First-principles data

Within PET-MAD-S 1.6 (machine-learned potential), Mg$_2$Zn$_3$S$_4$Se in Imm2 is found to have a cell volume of 428.0 Å³, a number of formula units Z of 2 and a volume per atom of 21.40 Å³.

Within r2SCAN, ilmenite lithium niobate is found to have a cell volume (hexagonal axes, Z = 6) of 332.4 Å³.

Within r2SCAN+rVV10, RbLaHg$_2$Br$_8$ in P-1 is found to have a cell volume of 425.8 Å³ and a number of atoms in the cell of 12.

CoNiZn$_2$ in P4/mmm was studied in SevenNet-0 (machine-learned potential) (remark: doubtful: it relaxed to a cell whose proportions differ from the given one's by over 8%), where its cell volume (4 atoms) equals 47.82 Å³ and its volume per atom equals 11.96 Å³.

Within PBEsol, pyrite-type ruthenium ditelluride is found to have a cell volume of 259.2 Å³ and a number of formula units Z of 4.

In$_5$BAlP$_7$ in R3m was studied in PET-MAD-S 1.6 (machine-learned potential), where its cell volume (hexagonal axes, Z = 3) equals 963.6 Å³.

Within PBE, β-tin silicon in I4$_1$/amd is found to have a cell volume of 61.67 Å³ and a number of atoms in the cell of 4.

Within PBEsol, Ba$_2$MoO$_4$ in I4/mmm is found to have a cell volume (Z = 2) of 211.4 Å³.

Cu3NiO6 in R-3 was studied in r2SCAN+U, where its cell volume (hexagonal axes, 60 atoms) equals 559.8 Å³.

Within PBEsol, MnCo$_7$ in Fm-3m is found to have a cell volume (Z = 4) of 333.1 Å³.

Within r2SCAN, strontium dialuminate in P6$_3$/m is found to have a cell volume of 268.8 Å³ and a number of atoms in the cell of 24.

GaB$_3$N$_3$Sb in Pmm2 was studied in PBE+D3(BJ), where its cell volume equals 145.7 Å³ and its number of formula units Z equals 1.

Within LDA, NbTi$_2$MoC$_4$ in Cmm2 is found to have a cell volume of 168.2 Å³, a number of formula units Z of 2 and a volume per atom of 10.51 Å³.

8H-zinc sulfide in P6$_3$mc was studied in MACE-MPA-0 (machine-learned potential), where its cell volume (Z = 8) equals 323.5 Å³.

Within HSE06, ordered Si$_{0.5}$Ge$_{2.5}$P$_4$ in Cc is found to have a cell volume (56 atoms) of 1203 Å³ and a volume per atom of 21.48 Å³.

TiRh$_2$Sn in Fmmm was studied in r2SCAN+SOC, where its cell volume equals 248.2 Å³, its number of formula units Z equals 4 and its volume per atom equals 15.51 Å³.

ordered GaP$_{0.5}$As$_{0.5}$ in P3m1 was studied in CHGNet 0.3.0 (machine-learned potential), where its cell volume (4 atoms) equals 88.21 Å³ and its volume per atom equals 22.05 Å³.

Pb$_2$Zn$_2$SSe$_3$ in P3m1 was studied in PBEsol, where its cell volume equals 223.5 Å³, its number of atoms in the cell equals 8 and its volume per atom equals 27.94 Å³.

Within PET-OMat-S (machine-learned potential), CaMnFeGe$_2$ in I-4m2 is found to have a cell volume of 171.3 Å³, a number of formula units Z of 2 and a volume per atom of 17.13 Å³.

ordered Sn$_{0.5}$Si$_{0.5}$O$_2$ in I-4m2 was studied in LDA, where its cell volume equals 132.1 Å³ and its number of atoms in the cell equals 12.

Within PBEsol, Cr5AlSi4 in P4/mmm is found to have a cell volume of 119.0 Å³, a number of atoms in the cell of 10 and a volume per atom of 11.90 Å³.

ordered Mg$_{0.5}$Cd$_{0.5}$O in R-3m was studied in PBEsol+D3(BJ), where its cell volume (hexagonal axes, 12 atoms) equals 130.9 Å³ and its volume per atom equals 10.91 Å³.

Cs2LiTaS4 in Fddd was studied in r2SCAN, where its cell volume (64 atoms) equals 2114 Å³ and its volume per atom equals 33.03 Å³.

Within r2SCAN+U, Ca$_8$Ni$_{15}$SiO$_{24}$(O$_2$)$_7$(OH) in Pm is found to have a cell volume of 833.3 Å³ and a number of formula units Z of 1.